Hg7AuIn32Se24 (space group P1) was studied in r2SCAN+rVV10, where its net moment per formula unit equals 0.00 μB.
Within DFT-r2SCAN, double perovskite Ba2ScNbO6 is found to have a net moment per formula unit of 0.00 μB.
Within r2SCAN+rVV10, RbNpS3 (space group Pm-3m) is found to have a net moment per formula unit of 2.0 μB.
Within DFT-r2SCAN, LiCr3O6 (space group P2) (remark: another spin order may be lower) is found to have a net moment per formula unit of 7.0 μB.